LuPtSi (Pnma) | r²SCAN | computed band gap with SOC: 0.00 eV
ZrBeHg (Cmcm) | r²SCAN | computed band gap with SOC: 0.00 eV
MgIr2In4 (R-3m) | r²SCAN | computed band gap with SOC: 0.00 eV
RbHgSb (P6$_{3}$/mmc) | HSE06 | computed band gap with SOC: 0.31 eV